DFT results

PdAsS (space group P213) / r2SCAN / unit cell volume 215.2 Å³ / number of formula units Z 4
Sc2CI2 (space group P-3m1) / vdW-DF3-opt1 / unit cell volume 112.7 Å³ / number of formula units Z 1
BeMn2O8 (space group P-3m1) / optB86b-vdW+U / unit cell volume 136.7 Å³ / number of formula units Z 1
Hf3Ir2PdZnIn2 (space group Amm2) / PBEsol / unit cell volume (18 atoms) 317.4 Å³
Li4CoMn3O8 (space group C2/m) / r²SCAN+U / unit cell volume (32 atoms) 287.7 Å³
RbAlAsH (space group P63mc) / HSEsol / unit cell volume 181.2 Å³ / number of atoms in the cell 8
Fr4AuBr3 (space group Cmmm) / HSE06 / unit cell volume (16 atoms) 846.3 Å³
TlMn3O6 (space group Cm) / r²SCAN+rVV10 / unit cell volume 281.6 Å³ / number of atoms in the cell 20
NpGa2 (space group Fd-3m) / MACE-MPA-0 (machine-learned potential) / unit cell volume 461.2 Å³ / number of atoms in the cell 24 / volume per atom 19.22 Å³
ZrNiCu2 (space group I4/mmm) / r2SCAN / unit cell volume 110.6 Å³ / number of formula units Z 2 / volume per atom 13.82 Å³
CrV2O3F3 (space group Pmn21) / r²SCAN+U / unit cell volume (18 atoms) 194.8 Å³ / volume per atom 10.82 Å³
Cs6OBr4 (space group R-3c) / SCAN / unit cell volume (hexagonal axes, 66 atoms) 2835 Å³ / volume per atom 42.96 Å³
beta-sodium bisulphate / PBE / unit cell volume 349.8 Å³ / number of formula units Z 4
Tb3Mn2C6 (space group P63/m) / PBE / unit cell volume (Z = 2) 284.9 Å³ / volume per atom 12.95 Å³
SrPdF4 (space group I4/mcm) / r2SCAN / unit cell volume 362.6 Å³ / number of atoms in the cell 24
W (space group Im-3m) / PW91 / unit cell volume 32.25 Å³ / number of atoms in the cell 2
MgBi2O6 (space group P-31m) / rev-vdW-DF2 / unit cell volume (9 atoms) 118.5 Å³
Zr4Co3NiBi4 (space group P-43m) / HSE06 / unit cell volume 233.8 Å³ / number of formula units Z 1 / volume per atom 19.48 Å³
MgRhZn2 (space group I4/mmm) / r2SCAN / unit cell volume 114.0 Å³ / number of formula units Z 2 / volume per atom 14.25 Å³
K4CuP2 (space group R-3m) / PBEsol / unit cell volume (hexagonal axes) 680.6 Å³ / number of formula units Z 3 / volume per atom 32.41 Å³
Sr2Co2O5 (space group P4/mmm) / PBEsol (remark: doubtful) / unit cell volume 106.5 Å³ / number of formula units Z 1
K2TlUSe4 (space group P2/m) / r²SCAN+rVV10 / unit cell volume (8 atoms) 248.0 Å³ / volume per atom 31.00 Å³
Co4Ni4CuRu5 (space group Pm) / r2SCAN (remark: doubtful) / unit cell volume (14 atoms) 169.0 Å³ / volume per atom 12.07 Å³
TaMo3CN (space group Cm) / PET-OMat-S (machine-learned potential) / unit cell volume 151.7 Å³ / number of atoms in the cell 12 / volume per atom 12.64 Å³
TcCuAl2 (space group P4/mmm) / r2SCAN / unit cell volume 53.16 Å³ / number of formula units Z 1 / volume per atom 13.29 Å³
La3PuS4 (space group C2/m) / r2SCAN / unit cell volume (Z = 2) 397.4 Å³
YGaN2 (space group R-3m) / AM05 / unit cell volume (hexagonal axes, Z = 3) 142.9 Å³ / volume per atom 11.91 Å³
MgCrSi2 (space group P4/mmm) / r2SCAN / unit cell volume 61.28 Å³ / number of formula units Z 1
WCrN2 (space group P63/mmc) / MACE-MPA-0 (machine-learned potential) / unit cell volume (Z = 2) 74.84 Å³
In4PNSb2 (space group Amm2) / PBEsol / unit cell volume 425.1 Å³ / number of formula units Z 2
PdHF6 (space group C2/m) / r²SCAN+D3(BJ) (remark: doubtful) / unit cell volume 184.2 Å³ / number of formula units Z 2 / volume per atom 11.51 Å³
Mn2OsSn (space group F-43m) / TM / unit cell volume 241.7 Å³ / number of formula units Z 4